Calculated properties

Calculations on the cubic copper(111)/tetragonal BaZrN2(001) interface, fit 2 with r²SCAN+rVV10 (remark: this method failed a lab check: work of separation) yield a work of separation of 0.868 J/m². Calculations on the rhombohedral calcium cyanamide (01-12)/trigonal CaMg2Sb2(10-11) interface with r²SCAN+rVV10 yield a work of separation of 0.67 J/m², a shortest distance across of 2.14 Å and an interface dipole of -1.16 eV. With r²SCAN+rVV10, we obtain for the tetragonal AlInAs2(100) [zincblende (110)]/cubic zinc telluride (110) interface a work of separation of 1.30 J/m², a shortest distance across of 2.42 Å and an interface dipole of 0.11 eV. Calculations on C2/m As2Te3(001) on Fd-3m Si(100) with r²SCAN+rVV10 yield a work of separation of 1.37 J/m², a shortest distance across of 2.38 Å and an interface dipole of 0.0399 eV. Calculations on the orthorhombic potassium peroxide (010)/tetragonal barium titanate (100) interface with r²SCAN+rVV10 yield a work of separation of 1.63 J/m², a shortest distance across of 1.98 Å and an interface dipole of -3.33 eV. Calculations on Pnma Cr3C(010) on P4/mmm TaRu(110), fit 2 with r²SCAN+rVV10 yield a work of separation of 5.67 J/m², a shortest distance across of 2.34 Å and a contact potential of -0.274 eV. Calculations on the vanadium carbide (001) (rock salt structure)/aluminum(001) interface with r²SCAN+rVV10 (remark: this method failed its lab check) yield a work of separation of 1.87 J/m², a work of adhesion (at most twice the metal's surface energy) of 1.87 J/m² and a contact angle of 56 degrees. With r²SCAN+rVV10, we obtain for the tetragonal silver aluminum sulfide (101)/cubic gallium arsenide (100) interface, fit 2 a work of separation of 0.891 J/m², a shortest distance across of 2.24 Å and an interface dipole of 0.625 eV. With r²SCAN+rVV10, we obtain for the hexagonal sodium arsenide (10-10)/triclinic calcium pyrovanadate (001) interface a work of separation of 0.57 J/m², a shortest distance across of 2.20 Å and an interface dipole of -1.16 eV. With r²SCAN+rVV10, we obtain for the tetragonal indium(101)/tetragonal SmSF(001) interface (remark: this method failed a lab check: work of separation) a work of separation of 0.490 J/m². Calculations on the rhombohedral KLaO2(10-14)/cubic zinc sulfide (100) interface with r²SCAN+rVV10 yield a work of separation of 1.13 J/m², a shortest distance across of 1.93 Å and an interface dipole of -2.40 eV. Calculations on CuPd(110) on Mo2C(110) (ζ-Fe2N structure) with r²SCAN+rVV10 yield a work of separation of 3.75 J/m², a work of adhesion (at most twice the metal's surface energy) of 3.75 J/m², a contact angle of 23 degrees and a spacing of 1.71 Å. Calculations on the cubic SiC2N4(110)/trigonal hafnium diselenide (0001) interface with r²SCAN+rVV10 yield a work of separation of 0.13 J/m², a shortest distance across of 2.17 Å and an interface dipole of -1.11 eV. Calculations on the cubic ScPd3(111)/rhombohedral PdCoO2(0001) interface with r²SCAN+rVV10 yield a work of separation of 4.45 J/m², a shortest distance across of 2.73 Å and a contact potential of -0.01 eV. With r²SCAN+rVV10, we obtain for the orthorhombic Cu3Al(001)/cubic strontium titanate (110) interface (remark: this method failed a lab check: work of separation) a work of separation of 1.11 J/m². With r²SCAN+rVV10, we obtain for the cubic PrMg2(111)/cubic zirconium dodecaboride (111) interface a work of separation of 4.34 J/m² and a shortest distance across of 2.33 Å. Calculations on the cubic rhodium(111)/orthorhombic copper germanide (100) interface with r²SCAN+rVV10 yield a work of separation of 4.12 J/m², a shortest distance across of 2.53 Å and a contact potential of 0.39 eV. With r²SCAN+rVV10, we obtain for the cubic strontium oxide (100)/tetragonal hafnium oxide (001) interface a work of separation of 0.951 J/m², a shortest distance across of 2.56 Å and an interface dipole of -2.02 eV. Calculations on the magnesium fluoride (100) (rutile structure)/titanium aluminide (101) interface with r²SCAN+rVV10 (remark: this method failed a lab check: a work of adhesion's change between two substrates) yield a work of separation of 0.48 J/m², a work of adhesion (at most twice the metal's surface energy) of 0.48 J/m² and a contact angle of 140 degrees. With r²SCAN+rVV10, we obtain for the monoclinic Nb6C5(11-1)/tetragonal AlInAs2(100) [zincblende (110)] interface (remark: this method failed a lab check: work of separation) a work of separation of 1.99 J/m². Calculations on F-43m AlP(110) on Fd-3m MgAl2O4(110) with r²SCAN+rVV10 yield a work of separation of 1.64 J/m², a shortest distance across of 1.80 Å and an interface dipole of 1.63 eV. Calculations on the rhombohedral antimony(0001)/tetragonal trinickel phosphide (110) interface with r²SCAN+rVV10 yield a work of separation of 1.20 J/m², a shortest distance across of 2.49 Å and a contact potential of -0.635 eV. Calculations on the monoclinic molybdenum ditelluride (001)/hexagonal dysprosium(0001) interface with r²SCAN+rVV10 yield a work of separation of 2.31 J/m², a shortest distance across of 2.98 Å and a contact potential of 1.44 eV. With r²SCAN+rVV10, we obtain for the titanium dioxide (101) (rutile structure)/indium(101) interface (remark: this method failed a lab check: a work of adhesion's change between two substrates) a work of separation of 0.63 J/m², a work of adhesion (at most twice the metal's surface energy) of 0.63 J/m² and a contact angle of 77 degrees.